## rhombohedral MgSc3CrZr3N8 (space group R-3m), wavelength: 633, thickness: 10
r²SCAN results
redness a*: -1
yellowness b*: -17
chroma C*: 17
share of sunlight that a flat surface absorbs: 58 %
transmittance of daylight through a film 10 nm thick: 84 %